Simulation summary

| Formula | Symmetry | System | Functional | Result |
|---|---|---|---|---|
| Pd5 Se2 | C2/c, monoclinic | - | DFT-r2SCAN | E above hull 38 meV per atom; cohesive energy per atom 3.85 eV/atom; density of states at the Fermi energy 0.52 per eV per atom; band value of the electronic specific heat coefficient 8.61 mJ/(mol K²); calculated density 9.97 g/cm³ |
| In3 Te1 | I4/mmm, tetragonal | - | r2SCAN+rVV10 | E above hull 137 meV per atom; cohesive energy per atom 2.69 eV/atom; density of states at the Fermi energy 0.32 per eV per atom; band value of the electronic specific heat coefficient 2.96 mJ/(mol K²); calculated density 6.87 g/cm³; formation energy with SOC -0.078 eV/atom |
| CaOsSi | P4/nmm | - | DFT-r2SCAN | E above hull 0.0 meV per atom; cohesive energy per atom 5.50 eV/atom; density of states at the Fermi energy 0.38 per eV per atom; band value of the electronic specific heat coefficient 2.64 mJ/(mol K²); calculated density 7.07 g/cm³; formation energy with SOC -0.520 eV/atom |
| O2 Pb2 Se1 Sr1 | P2₁/m, monoclinic | - | DFT-r2SCAN | phonon contribution to the entropy (T = 50 K) 42.6 J/(mol K); phonon contribution to the entropy (T = 100 K) 96.0 J/(mol K); phonon contribution to the entropy (T = 200 K) 172.2 J/(mol K); phonon contribution to the entropy (T = 298 K) 223.8 J/(mol K); phonon contribution to the entropy (T = 600 K) 322.8 J/(mol K); phonon contribution to the entropy (T = 1000 K) 398.4 J/(mol K) |
| Co1 Ge1 La2 | P2₁/m, monoclinic | - | DFT-r2SCAN | E above hull 170 meV per atom; cohesive energy per atom 4.54 eV/atom; density of states at the Fermi energy 0.67 per eV per atom; band value of the electronic specific heat coefficient 6.32 mJ/(mol K²); calculated density 6.55 g/cm³ |
| HgIr2Se4 | Fd-3m | - | r2SCAN, harmonic, at constant volume | harmonic phonon specific heat Cph at 298 K using the r2SCAN functional 164.5 J/(mol K) |
| Au8 Ga2 In1 | C2/m, monoclinic | - | DFT-r2SCAN | E above hull 29 meV per atom; cohesive energy per atom 3.33 eV/atom; density of states at the Fermi energy 0.23 per eV per atom; band value of the electronic specific heat coefficient 6.1 mJ/(mol K²); calculated density 15.23 g/cm³; formation energy with SOC -0.110 eV/atom |
| Al1 Pd3 | P4/mbm, tetragonal | - | DFT-r2SCAN | E above hull 12 meV per atom; cohesive energy per atom 4.61 eV/atom; density of states at the Fermi energy 0.37 per eV per atom; band value of the electronic specific heat coefficient 3.52 mJ/(mol K²); calculated density 9.86 g/cm³ |
| Cu2 Ni3 Ru2(112̄0) surface | R3̄m, rhombohedral | 3.9 Å thick | PBEsol+DMFT | Sommerfeld constant 78.82 mJ/(mol K²) |
| TiTaGe | I4/mmm | - | PBEsol+DMFT | Sommerfeld constant 4.254 mJ/(mol K²) |
| Hf1 Ir3 | Pm3̄m, cubic | - | PET-OMAD-S (machine-learned potential) | average linear CTE at 300 K 7.348 10⁻⁶/K; Grüneisen parameter at 300 K 2.274; heat capacity at 300 K under constant pressure 97.56 J/(mol K); third-law entropy at 298.15 K 146.60 J/(mol K) |
| Al4 Ca1 Ir2 Rh1 | R3̄m, rhombohedral | - | PBEsol+DMFT | Sommerfeld constant 3.232 mJ/(mol K²) |